DFT results

Formula  Space group  Theory  Unit cell volume (Z = 2) [Å³]
Ga1 Y2  I4/mmm, tetragonal  r2SCAN  159.3